| Compound | Space group | Method | Result |
|---|---|---|---|
| Ni2SnO5 | P2/m, no. 10 | r²SCAN+U+rVV10 | cell volume (Z = 10) 892.0 Å³ |
| BaAg2SnSe4 | I-4, no. 82 | PBEsol | cell volume 424.0 Å³; number of atoms in the cell 16 |
| Sc2AlN3 | Immm, no. 71 | r²SCAN | cell volume (Z = 2) 125.7 Å³ |
| rock-salt BaSe | Fm-3m | PBE+D3(BJ) | cell volume 286.6 Å³; number of atoms in the cell 8 |